First-principles data

According to HSE06+D3(BJ), LuFClI (space group R3m) has a minimum optical phonon frequency ω_min at the Γ point (imaginary modes negative) of 82.69 1/cm.
At the DFT-r2SCAN level, LaCo2Al9 (space group I41/amd) shows an imaginary part of the interband dielectric function at 0.5 eV of 90, an imaginary part of the interband dielectric function at 0.75 eV of 54, an imaginary part of the interband dielectric function at 1 eV of 46, an imaginary part of the interband dielectric function at 1.25 eV of 38, an imaginary part of the interband dielectric function at 1.5 eV of 32 and an imaginary part of the interband dielectric function at 2 eV of 28.
At the r²SCAN+rVV10 with HSE06 band edges level, tetragonal BaHBr(001) with a monoclinic Ag2SiS3(001) overlayer shows an Ev(Ag2SiS3) - Ev(BaHBr) of 0.537 eV and an Ec(Ag2SiS3) - Ec(BaHBr) of -1.04 eV.
According to DFT-r2SCAN, TaRh5Ga4 (space group P4/mmm) has a reflectivity (450 nm) of 46 %, a reflectivity (550 nm) of 49 %, a reflectivity (633 nm) of 51 % and a reflectivity (650 nm) of 52 %.